First-principles data

As4S5 (space group P21/m), at 2 GPa; HSE06+D3(BJ); lowest zone-centre optic mode frequency (negative when imaginary): 37.13 cm⁻¹
cubic magnesium tin fluoride MgSnF₆ (space group Fm3̄m, cubic); PET-MAD-S 1.6 (machine-learned potential); lowest zone-centre optic mode frequency (negative when imaginary): -54.21 cm⁻¹
HfRuSn (space group F-43m); vdW-DF3-opt1; lowest zone-centre optic mode frequency (negative when imaginary): 144.1 cm⁻¹
tetragonal Fr₂I₂K₂O (space group I4/mmm, tetragonal); optPBE-vdW; lowest zone-centre optic mode frequency (negative when imaginary): 26.09 cm⁻¹
tetragonal Nb-Pd compound NbPd (space group P4/nmm, tetragonal); HSE; lowest zone-centre optic mode frequency (negative when imaginary): 142.2 cm⁻¹
cubic Mg-Cu-Ni-Al compound MgCuNiAl (space group F4̄3m, cubic); GGA-PBEsol; lowest zone-centre optic mode frequency (negative when imaginary): 134.9 cm⁻¹; λep: 0.245; electronic mean free path ℓ at 300 K: 17.69 nm
Sn2Se3Te (space group P-6m2); r2SCAN+rVV10; lowest zone-centre optic mode frequency (negative when imaginary): -53.40 cm⁻¹
hexagonal calcium molybdenum nitride CaMoN₂ (space group P6₃/mmc, hexagonal); PET-MAD-S 1.6+D3(BJ) (machine-learned potential); lowest zone-centre optic mode frequency (negative when imaginary): 118.1 cm⁻¹
ε-Au₃In, (001) plane strained biaxially by +1.5%, remaining dimensions unchanged; GGA-PBEsol; lowest zone-centre optic mode frequency (negative when imaginary): 42.97 cm⁻¹
orthorhombic BCl₂F (space group Cmcm, orthorhombic); HSE06+D3; lowest zone-centre optic mode frequency (negative when imaginary): 21.09 cm⁻¹
hexagonal Cd-Mg compound CdMg₅ (space group P6̄2m, hexagonal); PET-MAD-S 1.6 (machine-learned potential); lowest zone-centre optic mode frequency (negative when imaginary): 93.05 cm⁻¹
orthorhombic W-Ni compound WNi₂ (space group Immm, orthorhombic); GGA-PBEsol; lowest zone-centre optic mode frequency (negative when imaginary): 144.0 cm⁻¹
tetragonal sodium lead fluoride NaPb₂F₅ (space group I4/mmm, tetragonal); rev-vdW-DF2; lowest zone-centre optic mode frequency (negative when imaginary): -94.24 cm⁻¹
monoclinic O₃Sb₂ (space group P2₁/c, monoclinic), under biaxial strain of -1.2% in the (010) plane; rVV10; lowest zone-centre optic mode frequency (negative when imaginary): 33.09 cm⁻¹
tetragonal barium cobalt platinum phosphide BaCoPtP₂ (space group I4̄m2, tetragonal), constrained to the BaCoNiP₂ lattice; GGA-PBEsol; lowest zone-centre optic mode frequency (negative when imaginary): 95.04 cm⁻¹
trigonal Ti-Mo-Ru compound Ti₂MoRu₉ (space group P3̄m1, trigonal); r²SCAN; lowest zone-centre optic mode frequency (negative when imaginary): 86.04 cm⁻¹